Simulation summary

1. Lu-Ni-Be compound Lu₂Ni₈Be₉ (R3̄m, no. 166): r²SCAN cell volume (hexagonal axes, Z = 3) 601.9 Å³
2. Al₂Zr₂TeSe (P4mm, no. 99): PET-OMat-S (machine-learned potential) cell volume 133.3 Å³, number of formula units Z 1, volume per atom 22.21 Å³
3. NaLi₇V₈B₁₈F₂ (P3m1, no. 156): r²SCAN unit-cell volume 354.6 Å³, number of formula units Z 1, volume per atom 9.850 Å³
4. AlIn4NAs3Sb (Cm): PET-OMAD-S (machine-learned potential) unit cell volume (Z = 2) 493.0 Å³, volume per atom 24.65 Å³
5. Zn₄SeSTe₂ (Ama2, no. 40): HSE unit cell volume 801.2 Å³, number of formula units Z 4
6. Sr-Mg-Y compound SrMg₂Y (Fm3̄m, no. 225): DFT-LDA unit cell volume (Z = 4) 465.8 Å³
7. Al6BAs7 (R3m): PET-MAD-S 1.6 (machine-learned potential) volume of the conventional unit cell (hexagonal axes, 42 atoms) 908.9 Å³
8. Sc₄TeS₂ (Cmcm, no. 63): r²SCAN unit cell volume 570.6 Å³, number of atoms in the cell 28
9. PtNiGe2 (Pmn21): SevenNet-l3i5 (machine-learned potential) cell volume V (Z = 2) 122.0 Å³
10. Sr3Cr10O16 (P21/m): r²SCAN+U volume of the unit cell 700.6 Å³, number of atoms in the cell 58
11. Pr-Ni-Bi compound Pr₃Ni₃Bi₄ (I4̄3d, no. 220): GGA-PBE unit cell volume (Z = 4) 973.2 Å³
12. vacancy-ordered double perovskite Cs₂SnCl₆: r²SCAN+rVV10 conventional cell volume (36 atoms) 1088 Å³
13. In-Sn compound In₅Sn₆ (C2/m, no. 12): r²SCAN+rVV10 unit cell volume (Z = 2) 600.8 Å³, volume per atom 27.31 Å³
14. Ga₂SeS (P6̄m2, no. 187): PBE+D3(BJ) cell volume 184.3 Å³, number of formula units Z 2
15. Fe2P-type Pd₂Ge: PET-OMat-S (machine-learned potential) volume of the conventional unit cell 138.7 Å³, number of formula units Z 3
16. KCeCr₂O₈ (potassium cerium chromium oxide) (P3̄m1, no. 164): r²SCAN+U cell volume (Z = 1) 221.6 Å³, volume per atom 18.47 Å³
17. Pa-Fe-Co compound Pa₂Fe₃Co (Pmna, no. 53): r²SCAN cell volume 183.5 Å³, number of formula units Z 2
18. ordered MgS₀.₅Se₀.₅ (P4̄m2, no. 115): DFT-LDA unit-cell volume 93.99 Å³, number of atoms in the cell 4
19. InGa₂BN₄ (P3m1, no. 156): GGA-PBE unit cell volume (8 atoms) 91.87 Å³
20. Ag-Cu-Al compound AgCuAl₃ (Imm2, no. 44): GGA-PBEsol unit cell volume (Z = 2) 151.1 Å³
21. Co-Ni-Cu-Al compound CoNiCuAl (P4mm, no. 99): MACE-MPA-0 (machine-learned potential) volume of the conventional unit cell (Z = 1) 47.21 Å³
22. MnFeNi6 (Fm-3m): GGA-PBEsol unit cell volume 345.0 Å³, number of formula units Z 4
23. BeAl₂SiN₄ (I4̄2m, no. 121): GGA-PBEsol conventional cell volume (16 atoms) 150.8 Å³
24. In₃TaO₄ (indium tantalum oxide) (Imm2, no. 44): HSE (remark: doubtful: it relaxed to a cell whose proportions differ from the given one's by over 8%) cell volume 325.3 Å³, number of atoms in the cell 16